DFT results

rock-salt LuTe (Fm-3m), (100) surface | r2SCAN+rVV10 | E_vac − E_F 3.4 eV
Ti₂AlN (0001) [P6₃/mmc]/AlAs (110) [F4̄3m] interface, fit 3 | r2SCAN+rVV10 with HSE06 band edges (remark: this method failed a lab check: a barrier's change between two metals on one substrate) | n-type Schottky barrier 0.571 eV | p-type Schottky barrier 1.41 eV